formula, space group, case, functional, remark, result
C15 LaRh2, Fd-3m, "Fe substituting for Rh, 1 in 16", HSE, -, spin polarisation in the vicinity of the Fermi level -4.96 %; cell spin magnetic moment 3.654 Bohr magnetons; largest atomic spin magnetic moment 3.492 Bohr magnetons
Mn3Cr5Fe3Si5, R3m, +3% biaxial strain in the (0001) plane, GGA-PBEsol, doubtful, spin polarisation in the vicinity of the Fermi level -44.67 %; largest atomic spin magnetic moment 2.286 Bohr magnetons; energy difference ΔE with respect to the unstrained lattice 23.08 meV per atom; ⟨σ∥⟩ (tension positive) 10.87 GPa
TbTiSi (terbium titanium silicide), P4/nmm, "(100) face, 4.0 Å film", GGA-PBEsol, -, spin polarisation in the vicinity of the Fermi level -65.01 %; largest atomic spin magnetic moment 5.845 Bohr magnetons